Simulation summary

According to HSE06+D3, Mg2B3N3Te2 (space group P321) has a cell volume V of 176.8 Å³, a number of atoms in the cell of 10 and a volume per atom of 17.68 Å³. At the PBEsol level, Ta2O5 (space group Pmmn) shows a unit cell volume (14 atoms) of 193.5 Å³ and a volume per atom of 13.82 Å³. According to r2SCAN, antiperovskite Mn4N (space group Pm-3m) has a unit cell volume (5 atoms) of 62.65 Å³. At the rigid-ion Morse (force field) level, ZrTi3O8 (space group Pm) shows a volume of the unit cell of 143.6 Å³ and a number of formula units Z of 1. According to r2SCAN, LaAuRuO4 (space group P2/c) has a volume of the conventional unit cell (14 atoms) of 226.8 Å³ and a volume per atom of 16.20 Å³. At the LDA level, TaVMoRu (space group P4mm) shows a cell volume of 58.08 Å³ and a number of atoms in the cell of 4. At the MACE-MPA-0 (machine-learned potential) level, Ti2Ni2GeSi3 (space group Pm) shows a cell volume (8 atoms) of 111.3 Å³ and a volume per atom of 13.92 Å³. At the HSEsol level, Si7C (space group Amm2) shows a unit cell volume (Z = 2) of 274.0 Å³. At the SevenNet-l3i5 (machine-learned potential) level, NaLi2Ba3SbBi2 (space group Ima2) shows a cell volume V (36 atoms) of 1255 Å³. According to PBEsol, Co2Si (space group P63/mmc) has a conventional cell volume of 61.88 Å³, a number of atoms in the cell of 6 and a volume per atom of 10.31 Å³. At the r2SCAN level, TiAu2 (space group I4/mmm) shows a volume of the conventional unit cell of 102.2 Å³ and a number of formula units Z of 2. According to PET-OMAD-S (machine-learned potential), Ba4Ca3MgGe4 (space group Pm) has a unit-cell volume of 370.6 Å³ and a number of atoms in the cell of 12.